First-principles data

Within LAK, rock-salt InN (Fm-3m) is found to have a conventional cell volume (8 atoms) of 104.2 Å³ and a volume per atom of 13.03 Å³.
WIn8 (I4/mmm) was studied in r2SCAN, where its unit cell volume (18 atoms) equals 421.5 Å³.
SrCdSb2 (P4/nmm) was studied in r2SCAN, where its volume of the conventional unit cell equals 240.1 Å³ and its number of atoms in the cell equals 8.
BaSrCdAs2 (Cmc21) was studied in PET-OMat-S (machine-learned potential), where its unit-cell volume equals 626.1 Å³ and its number of formula units Z equals 4.
Pt3Sn (Fm-3m) was studied in PBEsol, where its unit cell volume equals 260.5 Å³, its number of atoms in the cell equals 16 and its volume per atom equals 16.28 Å³.
Within Stillinger-Weber (force field), Cd2Hg3S2Te3 (Cm) is found to have a volume of the conventional unit cell of 598.7 Å³ and a number of formula units Z of 2.
Within r2SCAN, Y2AsTe (R-3m) is found to have a unit-cell volume (hexagonal axes) of 323.7 Å³, a number of atoms in the cell of 12 and a volume per atom of 26.98 Å³.
Within r2SCAN, TaNbW2 (Imm2) is found to have a conventional cell volume (8 atoms) of 134.6 Å³ and a volume per atom of 16.83 Å³.
NiAu8 (I4/mmm) was studied in EAM (force field), where its unit cell volume (Z = 2) equals 294.7 Å³ and its volume per atom equals 16.37 Å³.
GaB3NPAs2 (Cm) was studied in PBEsol, where its volume of the unit cell (16 atoms) equals 201.0 Å³.
Sr2CaSnO (P4/mmm) was studied in MACE-MPA-0 (machine-learned potential), where its unit cell volume equals 129.7 Å³ and its number of atoms in the cell equals 5.
CoSb2O6 (P-31m) was studied in r2SCAN, where its cell volume (9 atoms) equals 103.9 Å³.
BaRu2Ge2 (Fddd) was studied in r2SCAN, where its unit-cell volume equals 864.0 Å³ and its number of atoms in the cell equals 40.
Within PBE, HfTaC2 (R-3m) is found to have a unit cell volume (hexagonal axes) of 142.2 Å³ and a number of formula units Z of 3.
MgTiIr4Zn2 (P4/mmm) was studied in r2SCAN, where its volume of the unit cell equals 112.4 Å³ and its number of formula units Z equals 1.
HfZrSiPd (Pm) was studied in rev-vdW-DF2, where its unit cell volume equals 146.5 Å³ and its number of atoms in the cell equals 8.
Lu3H2Te3F (P-62m) was studied in r2SCAN+rVV10, where its unit-cell volume (Z = 1) equals 168.6 Å³ and its volume per atom equals 18.73 Å³.
Within PET-OMat-S (machine-learned potential), FePd (R-3m) is found to have a volume of the unit cell (hexagonal axes, Z = 3) of 83.29 Å³.
KH (Fm-3m) was studied in r2SCAN, where its volume of the conventional unit cell equals 180.2 Å³ and its number of formula units Z equals 4.
NaAgI6 (P-1) was studied in AM05 (remark: doubtful: it relaxed to a cell whose proportions differ from the given one's by over 8%), where its unit cell volume (8 atoms) equals 326.1 Å³ and its volume per atom equals 40.76 Å³.
Within LDA, TaGa (Cmcm) is found to have a cell volume V (8 atoms) of 125.8 Å³.
Li2RaSiSe4 (I-42m) was studied in MS0, where its cell volume V (16 atoms) equals 419.2 Å³.
Within mBEEF, Ca2ZnSn (Fm-3m) is found to have a volume of the unit cell (16 atoms) of 437.9 Å³.
Within r2SCAN, Zr4RhCu (Cmmm) is found to have a cell volume (Z = 2) of 231.5 Å³.